{"compound": "Eu(OH)Cl", "space_group": "P3m1", "method": "r2SCAN+rVV10", "net moment [μB/formula unit]": 7.0}
{"compound": "Y₄RhIn", "space_group": "C2/c", "method": "DFT-r2SCAN", "net moment [μB/formula unit]": 0.19}
{"compound": "Sn16PoS31", "space_group": "R3m", "method": "DFT-r2SCAN", "net moment [μB/formula unit]": 0.00}
{"compound": "CuZn₄Sn₃P₁₆O₄₈", "space_group": "P1", "method": "DFT-r2SCAN", "remark": "the magnetic order is undecided", "net moment [μB/formula unit]": 1.00}